Computed values

- CaCoRuGe2 [C2, No. 5]: DFT (PBEsol) total energy with respect to the I-4m2-ordered phase -2.955 meV atom⁻¹
- In2Ga2AlSb5 [C222, No. 21]: hybrid DFT (HSE06) total energy with respect to the I-4m2-ordered phase -0.494 meV atom⁻¹